Computed values

r²SCAN gives monoclinic PtBrCl2 (space group C2/c, monoclinic) a unit cell volume of 805.0 Å³, a number of formula units Z of 8 and a volume per atom of 25.15 Å³.
GGA-PBEsol gives orthorhombic Ca3Mg2AgTl6Al3 (space group F222, orthorhombic) a unit cell volume of 1487 Å³ and a number of formula units Z of 4.